Rb$_2$Pu$_3$VO$_{12}$ [C2/m, monoclinic] | r2SCAN+U | unit-cell volume (36 atoms) 624.6 Å³